Simulation summary

Q: What does AM05 give for LiInTe₂ (R3m)?
A: The conventional cell volume (hexagonal axes) is 393.9 Å³, the number of atoms in the cell is 12 and the volume per atom is 32.82 Å³.

Q: What does r²SCAN+rVV10 give for Bi₈W₇Se₁₂S₁₄ (P3)?
A: The unit cell volume (41 atoms) is 1012 Å³.

Q: What does r2SCAN give for ZrTi₂As (Cmcm)?
A: The unit-cell volume is 285.3 Å³ and the number of formula units Z is 4.

Task: estimate the r2SCAN result for CaRuPtSi₂ (I4̄m2).
Answer: unit cell volume 168.9 Å³ and number of atoms in the cell 10

Q: What does r²SCAN+SOC give for HfTaPdSb3 (I212121)?
A: The volume of the conventional unit cell is 508.9 Å³ and the number of formula units Z is 4.

Q: What does PET-MAD-S 1.6 (machine-learned potential) give for zinc-blende MgSe (F-43m)?
A: The cell volume V (Z = 4) is 211.2 Å³.

Q: What does PET-MAD-S 1.6 (machine-learned potential) give for orthorhombic CsPbBr₃?
A: The volume of the conventional unit cell (Z = 4) is 769.6 Å³ and the volume per atom is 38.48 Å³.

Q: What does r²SCAN+rVV10 give for BaSrI₄ (P2₁2₁2₁)?
A: The conventional cell volume is 1044 Å³ and the number of formula units Z is 4.

Q: What does BEEF-vdW give for LuZrCu2Ga2 (P-6m2)?
A: The cell volume V is 106.9 Å³ and the number of atoms in the cell is 6.

Q: What does PBEsol give for Rb₂PdCuF₆ (Fm3̄m)?
A: The unit cell volume (Z = 4) is 574.0 Å³.

Q: What does r2SCAN give for ordered Ba₀.₅Sr₀.₅MgTaN₃ (Amm2)?
A: The unit cell volume is 344.4 Å³ and the number of atoms in the cell is 24.

Q: What does PBE+D3(BJ) give for WMoS₂Se₂ (Cm)?
A: The unit cell volume is 221.1 Å³ and the number of formula units Z is 2.

Task: estimate the PBEsol result for La2Pt3MnSi4 (P-4m2).
Answer: volume of the conventional unit cell 176.9 Å³ and number of formula units Z 1

Task: estimate the MACE-MPA-0 (machine-learned potential) result for LaAuTe₂ (Pnnm) (remark: doubtful: it relaxed to a cell whose proportions differ from the given one's by over 8%).
Answer: volume of the conventional unit cell 281.3 Å³, number of atoms in the cell 8 and volume per atom 35.17 Å³

Task: estimate the PBE result for ordered KBr₀.₅Cl₀.₅ (P4/mmm).
Answer: conventional cell volume (4 atoms) 123.2 Å³ and volume per atom 30.80 Å³

Q: What does r²SCAN+U give for CaFe2(CO3)4 (P-1)?
A: The unit cell volume (19 atoms) is 211.3 Å³.